Simulation summary

Sr2ScOsO6 (space group P4/mmm) | r²SCAN | cell volume: 128.6 Å³ | number of formula units Z: 1
orthorhombic NiAl2ZrN4 (nickel aluminum zirconium nitride) (space group Pmn21, no. 31) | r²SCAN | cell volume (Z = 2): 186.6 Å³
Nb6Cr5Ni (space group Immm) | HSE | cell volume (Z = 2): 347.5 Å³
trigonal CsKNa2Te2 (cesium potassium sodium telluride) (space group P-3m1, no. 164) | TM | cell volume: 219.1 Å³ | number of formula units Z: 1
tetragonal LiNiN (lithium nickel nitride) (space group P4/mmm, no. 123) | r²SCAN | cell volume (Z = 1): 32.67 Å³
rhombohedral RbCrS2 (rubidium chromium sulfide) (space group R3m, no. 160) | MS-PBEl | cell volume (hexagonal axes): 266.9 Å³ | number of atoms in the cell: 12
trigonal MgZnSSe (space group P3m1, no. 156) | GGA-PBEsol | cell volume: 89.88 Å³ | number of atoms in the cell: 4
Na2YScTe4 (space group P2/m) | PBEsol+D3(BJ)-ATM | cell volume (8 atoms): 222.7 Å³
orthorhombic Ca-Ni-Cu compound CaNiCu (space group Imma, no. 74) | PET-OMat-S (machine-learned potential) | cell volume: 195.1 Å³ | number of formula units Z: 4 | volume per atom: 16.26 Å³
MgVO3 (space group Cmcm) | r2SCAN+U | cell volume (Z = 4): 277.8 Å³
β-tin elemental silicon (space group I41/amd, no. 141) | GFN1-xTB (tight binding) | cell volume (4 atoms): 67.26 Å³
tetragonal Fe5AgSe2 (iron silver selenide) (space group P4/mmm, no. 123) | r2SCAN+rVV10 | cell volume: 145.8 Å³ | number of formula units Z: 1
trigonal CuBiO2 (copper bismuth oxide) (space group P3m1, no. 156) | MACE-MPA-0 (machine-learned potential) | cell volume: 65.67 Å³ | number of atoms in the cell: 4
tetragonal CaLaMgPN4 (space group I-4, no. 82) | r²SCAN | cell volume: 210.2 Å³ | number of formula units Z: 2
stannite copper cadmium germanium selenide (space group I-42m, no. 121) | AM05 | cell volume (Z = 2): 376.6 Å³
triclinic Lu3O4 (lutetium oxide) (space group P-1, no. 2) | r²SCAN | cell volume (Z = 8): 829.4 Å³
β-MgPd3 | GGA-PBEsol | cell volume: 59.60 Å³ | number of formula units Z: 1 | volume per atom: 14.90 Å³
hexagonal dimagnesium silicate (space group P63mc, no. 186) | rigid-ion Morse (force field) | cell volume: 155.7 Å³ | number of atoms in the cell: 14
tetragonal V-Mo-Mn compound V2MoMn (space group P4/mmm, no. 123) | SevenNet-0 (machine-learned potential) | cell volume (4 atoms): 52.83 Å³ | volume per atom: 13.21 Å³
tetragonal YCu3P (yttrium copper phosphide) (space group I4mm, no. 107) | GGA-PBEsol | cell volume: 148.4 Å³ | number of formula units Z: 2 | volume per atom: 14.84 Å³
cubic Mn-Co compound MnCo3 (space group Pm-3m, no. 221) | GGA-PBEsol | cell volume: 40.53 Å³ | number of formula units Z: 1
trigonal GeSi2 (space group P-3m1, no. 164) | GGA-PBEsol | cell volume (Z = 2): 124.9 Å³
orthorhombic In3Al2PAs4 (space group Imm2, no. 44) | r²SCAN | cell volume (20 atoms): 510.5 Å³
orthorhombic Pd-Bi compound Pd2Bi (space group Cmc21, no. 36) | r²SCAN | cell volume (24 atoms): 456.9 Å³
monoclinic lutetium vanadate (space group P2/c, no. 13) | LDA | cell volume (12 atoms): 126.0 Å³ | volume per atom: 10.50 Å³
hexagonal RbHgAs (rubidium mercury arsenide) (space group P63/mmc, no. 194) | r²SCAN | cell volume (6 atoms): 193.9 Å³
tetragonal LuPaO4 (lutetium protactinium oxide) (space group I41/amd, no. 141) | r²SCAN | cell volume (Z = 4): 302.2 Å³
triclinic La2Mn3N4 (lanthanum manganese nitride) (space group P-1, no. 2) | r²SCAN | cell volume (18 atoms): 266.9 Å³
tetragonal Ca-La-Hg compound CaLa2Hg3 (space group P4/mmm, no. 123) | HSE | cell volume: 175.8 Å³ | number of atoms in the cell: 6
ZnTiH6 (space group Imma) | GGA-PBE | cell volume (Z = 4): 295.6 Å³
tetragonal Ca3W2As6 (calcium tungsten arsenide) (space group I4/mmm, no. 139) | HSE | cell volume (22 atoms): 542.2 Å³
rhombohedral ZrGeO3 (space group R-3, no. 148) | r2SCAN+U+rVV10 | cell volume (hexagonal axes): 467.1 Å³ | number of atoms in the cell: 30 | volume per atom: 15.57 Å³